crystal & symmetry & method & result \\
\hline
PbSnSe2 & P4/mmm & r²SCAN+rVV10 & Fermi-level DOS projected onto Pb 6s orbitals (per eV per Pb atom) 0.00; Fermi-level DOS projected onto Pb 6p orbitals (per eV per Pb atom) 0.007; Fermi-level DOS projected onto Sn 5s orbitals (per eV per Sn atom) 0.003; Fermi-level DOS projected onto Sn 5p orbitals (per eV per Sn atom) 0.017; Fermi-level DOS projected onto Se 4p orbitals (per eV per Se atom) 0.003 \\
Sr-Ca-Cu compound Sr₃CaCu & Pm3̄m & r2SCAN & mean interband ε″ (800–2500 nm) 25 \\
iron boride (FeB₂) & Pnma & r2SCAN & ρ_calc 6.06 g/cm^3; energy of cohesion 5.82 eV/atom \\
HfCr₂InK₂S₈ & C2/m & r2SCAN & bulk modulus B 38 GPa \\